First-principles data

When AlIn₃B₄Sb₆As₂ in Cm, #8 is calculated with r2SCAN+rVV10, the volume of the unit cell is 760.2 Å³, the number of atoms in the cell is 32 and the volume per atom is 23.76 Å³.
When InBr₂Cl in P1, #1 is calculated with LDA, the volume of the unit cell (8 atoms) is 224.2 Å³.
When CaRhO₆Br in P312, #149 is calculated with HSE, the volume of the unit cell is 109.4 Å³, the number of formula units Z is 1 and the volume per atom is 12.16 Å³.
We ran MS0 on SrScPt₂Zn in F222, #22 and found that its volume of the unit cell (20 atoms) is 422.2 Å³.